First-principles data

PBEsol gives orthorhombic Hf$_{2}$TaVC$_{4}$ (space group Cmmm) a lowest optical phonon at the zone centre (negative if imaginary) of 109.3 cm⁻¹.